DFT results

| formula | symmetry | case | functional | result |
|---|---|---|---|---|
| BiYOS2 | Ima2 | - | rev-vdW-DF2 | computed smallest direct gap 1.724 eV |
| Al2In2AsSb3 (0 1 0) surface | P1 | 11.0 Å thin film | HSE06 | computed band gap 1.12 eV |